Calculated properties

Al4N3P in Cm; HSE06 hybrid DFT; unit cell volume (16 atoms): 200.7 Å³
cubic TaRu₃ in Pm3̄m; DFT (PBEsol); cell volume (Z = 1): 57.24 Å³; volume per atom: 14.31 Å³
monoclinic BaEuSi₂O₆ in P2₁; r2SCAN meta-GGA; unit cell volume: 302.6 Å³; number of atoms in the cell: 20
cubic scandium dioxide in Fm3̄m; DFT-LDA; volume of the unit cell: 123.8 Å³; number of atoms in the cell: 12
SBr2 in Cc; rev-vdW-DF2; unit-cell volume (Z = 4): 352.6 Å³
orthorhombic TiRu₂GeO₈ in Immm; SevenNet-0 (machine-learned potential); cell volume V (24 atoms): 255.2 Å³; volume per atom: 10.63 Å³
tetragonal NaAlSi in P4/nmm; r2SCAN meta-GGA; cell volume: 123.7 Å³; number of atoms in the cell: 6
monoclinic Hg₂InBi₅ in Cm; r2SCAN+rVV10; volume of the conventional unit cell: 475.2 Å³; number of atoms in the cell: 16